Task: estimate the DFT (r2SCAN) result for LuCo3B2 in P6/mmm (no spin).
Answer: mass density 9.95 g cm⁻³, crystal binding energy relative to isolated atoms 5.58 eV per atom and DOS(E_F) 0.509 per eV per atom

Q: What does r²SCAN+U give for FeAl(PO4)2 in C2?
A: The mass density is 2.37 g cm⁻³ and the energy relative to competing phases is 18 meV/atom.

Q: What does DFT (r2SCAN) give for the lithium gallium tungsten oxide LiGaW2O8 in P2/c?
A: The mass density is 7.39 g cm⁻³, the energy relative to competing phases is 7 meV/atom and the crystal binding energy relative to isolated atoms is 5.90 eV per atom.

Task: estimate the DFT (r2SCAN) result for Hf3Ni3Sb4 in I-43d.
Answer: mass density 10.76 g cm⁻³, energy relative to competing phases 47 meV/atom and crystal binding energy relative to isolated atoms 4.93 eV per atom